Simulation summary

At the r²SCAN level, triclinic KZnB₃O₆ in P1̄ shows a ΔE_hull of 6 meV per atom, an E_coh per atom of 5.86 eV per atom and a D_calc of 2.86 g/cm³.